Calculated properties

At the r2SCAN level, orthorhombic Mg$_{3}$RhSn (Cmcm) shows a bulk modulus of 73 GPa.

At the r²SCAN+rVV10 level, monoclinic Y$_{3}$Ag$_{4}$AlS$_{8}$ (C2/m) shows a bulk modulus of 59 GPa.